Formula  Symmetry  System  Theory  Remark  Result
MnSnGeO₆  P4₂nm  -  r2SCAN+U  -  constant-volume heat capacity (Cv, 50 K) 11.7 J/(mol K); constant-volume heat capacity (Cv, 100 K) 49.5 J/(mol K); constant-volume heat capacity (Cv, 200 K) 117.0 J/(mol K); constant-volume heat capacity (Cv, 298 K) 158.4 J/(mol K); constant-volume heat capacity (Cv, 600 K) 203.4 J/(mol K); constant-volume heat capacity (Cv, 1000 K) 216.0 J/(mol K)
Ba₃ZnSi₃  Imm2  -  r2SCAN  -  hull distance 12 meV/atom; cohesive energy (E_coh) 3.58 eV per atom; total density of states (TDOS) at EF 0.21 per eV per atom; band value of the electronic specific heat coefficient 3.43 mJ/(mol K²); theoretical density 4.49 g/cc
La3WO6Cl3  P63/m  -  r2SCAN  -  constant-volume heat capacity (Cv, 50 K) 60 J/(mol K); constant-volume heat capacity (Cv, 100 K) 142 J/(mol K); constant-volume heat capacity (Cv, 200 K) 228 J/(mol K); constant-volume heat capacity (Cv, 298 K) 268 J/(mol K); constant-volume heat capacity (Cv, 600 K) 307 J/(mol K); constant-volume heat capacity (Cv, 1000 K) 317 J/(mol K)
Ra₂CaPaO₆  C2/m  -  r2SCAN  -  hull distance 6 meV/atom; cohesive energy (E_coh) 6.03 eV per atom; total density of states (TDOS) at EF 0.57 per eV per atom; band value of the electronic specific heat coefficient 13.5 mJ/(mol K²); theoretical density 7.83 g/cc; ΔEf with SOC -3.215 eV per atom
Y₄Ag₃Zn  P4/mmm  -  r2SCAN  -  hull distance 0.0 meV/atom; cohesive energy (E_coh) 3.66 eV per atom; total density of states (TDOS) at EF 0.59 per eV per atom; band value of the electronic specific heat coefficient 11.20 mJ/(mol K²); theoretical density 6.57 g/cc
ordered W₀.₅Mo₀.₅B  Pmc2₁  -  r2SCAN  -  hull distance 37 meV/atom; cohesive energy (E_coh) 6.92 eV per atom; total density of states (TDOS) at EF 0.46 per eV per atom; band value of the electronic specific heat coefficient 2.16 mJ/(mol K²); theoretical density 12.08 g/cc; ΔEf with SOC -0.410 eV per atom
UNiRuPt  Pmmm  -  r2SCAN  -  hull distance 31 meV/atom; cohesive energy (E_coh) 6.04 eV per atom; total density of states (TDOS) at EF 0.85 per eV per atom; band value of the electronic specific heat coefficient 8.04 mJ/(mol K²); theoretical density 15.83 g/cc; ΔEf with SOC -0.580 eV per atom
BiCrTeO₆  P3̄1c  -  r2SCAN+U  -  vibrational entropy at 50 K 14.4 J/(mol K); vibrational entropy at 100 K 45.9 J/(mol K); vibrational entropy at 200 K 112.5 J/(mol K); vibrational entropy at 298 K 172.8 J/(mol K); vibrational entropy at 600 K 305.1 J/(mol K); vibrational entropy at 1000 K 414.0 J/(mol K)
BaMg3In2  P63/mmc  -  r2SCAN  -  hull distance 54 meV/atom; cohesive energy (E_coh) 2.29 eV per atom; total density of states (TDOS) at EF 0.50 per eV per atom; band value of the electronic specific heat coefficient 7.02 mJ/(mol K²); theoretical density 4.21 g/cc
a-Ni₀.₆₁Mg₀.₁₆Si₀.₂₃  -  -  r2SCAN  a learned potential made the glass  total density of states (TDOS) at EF 0.54 per eV per atom; unrenormalised electronic heat capacity coefficient 1.6 ×10⁻⁴ k_B/K per atom
LiZr₂S₃  P3₁  -  a learned potential, harmonic, at constant volume, without any electrons' part, on a structure that the potential relaxed and DFT didn't  -  MLIP harmonic CV(298 K) 130.8 J/(mol K)
AcIrSbO  P4/nmm  -  r2SCAN  -  hull distance 12 meV/atom; cohesive energy (E_coh) 5.90 eV per atom; total density of states (TDOS) at EF 0.32 per eV per atom; band value of the electronic specific heat coefficient 3.04 mJ/(mol K²); theoretical density 10.79 g/cc; ΔEf with SOC -1.881 eV per atom
non-crystalline Si₀.₅₅La₀.₃Ti₀.₁B₀.₀₅O₁.₈₂₅  -  -  r2SCAN+rVV10  a learned potential made the glass  vibrational entropy (300 K) 2.13 k_B per atom; vibrational zero-point energy 87.9 meV/atom
CHN₅O₃  Cc  -  r2SCAN+rVV10  -  vibrational entropy at 50 K 16 J/(mol K); vibrational entropy at 100 K 44 J/(mol K); vibrational entropy at 200 K 94 J/(mol K); vibrational entropy at 298 K 135 J/(mol K); vibrational entropy at 600 K 239 J/(mol K); vibrational entropy at 1000 K 340 J/(mol K)
LaY₂Sb  Cmcm  -  r2SCAN+rVV10  -  hull distance 42 meV/atom; cohesive energy (E_coh) 4.67 eV per atom; total density of states (TDOS) at EF 0.67 per eV per atom; band value of the electronic specific heat coefficient 6.32 mJ/(mol K²); theoretical density 5.75 g/cc; ΔEf with SOC -0.741 eV per atom
Ti2ZrMoS8  P2/m  on the lattice of Ti2ZrMoSe8  PBEsol+DMFT  -  Sommerfeld constant 41.12 mJ/(mol K²)